Simulation summary

formula	symmetry	theory	Fröhlich-model mass m* of valence-band holes [m₀]	electron Fröhlich mass [m₀]
monoclinic Li2SnO3	C2/c	r2SCAN meta-GGA	3.6	0.46
HgZnSe2	Pmn21	r2SCAN meta-GGA	0.39	0.048
alpha-ZnP2	P43212	r2SCAN meta-GGA	0.59	1.6
BaSi2As2	No. 105	r2SCAN meta-GGA	0.25	0.68
InPSe3S	P1	r2SCAN meta-GGA	0.73	0.92
tetragonal zircon BiVO4	I41/amd	r2SCAN meta-GGA	0.92	2.3
monoclinic ZnSiO3 pyroxene	-	r2SCAN meta-GGA	3.2	0.43